Pb2(CO3)F2 in Cm, No. 8; r²SCAN+rVV10; net moment: 0.00 μB per formula unit
molybdenum silicide (Mo7Si3) in I4/mmm, No. 139; DFT (r2SCAN); magnetic moment: 0.00 μB per formula unit
Hf3FeN in Cmcm; DFT (r2SCAN); magnetic moment: 0.00 μB/formula unit
Ba-Ni-Sn compound Ba2NiSn3 in Pmmn, No. 59; DFT-PBE; net magnetic moment: 0.00 μB per formula unit
Mg6GeO8 in Fm-3m, No. 225; hybrid DFT (HSE06); net moment per formula unit: 0.00 μB
FeCo2Ni in Fm-3m; DFT (r2SCAN); net magnetic moment per formula unit: 7.13 μB
Nb-Cr-Ru compound Nb3CrRu4 in Im-3m, No. 229; AM05 (remark: another spin order may be lower); total magnetic moment per formula unit: 3.72 μB
CsLaMnTe3 in Cmcm; r²SCAN+rVV10; total magnetic moment: 0.00 μB/formula unit
potassium nickel cobalt oxide (KNi2CoO6) in P-31m, No. 162; r²SCAN+U; magnetic moment: 0.00 μB/formula unit
SrLa2Rh in P63/mmc; DFT (r2SCAN); total spin moment: 0.54 μB per formula unit
Dy2Te4SO14 in P-1, No. 2; HSE06+D3 (remark: 4f moments left out); net moment: 0.00 μB per formula unit
bismuth rhodium oxide (BiRhO3) in Cmcm, No. 63; DFT (r2SCAN); net moment: 0.00 μB per formula unit
lithium manganese neptunium selenide (Li4MnNp3Se8) in R-3m, No. 166; DFT (r2SCAN); net moment: 0.00 μB per formula unit
Sr2MnGe2O8 in P4bm, No. 100; DFT (r2SCAN) (remark: another spin order may be lower); magnetic moment per formula unit: 3.00 μB
Y-Mn-Ti-Sn compound YMnTiSn2 in I-4m2, No. 119; DFT (LDA) (remark: another spin order may be lower); magnetic moment: 1.44 μB per formula unit
scandium platinum germanide (ScPt5Ge) in P4/mmm, No. 123; DFT (r2SCAN); total spin moment: 0.00 μB per formula unit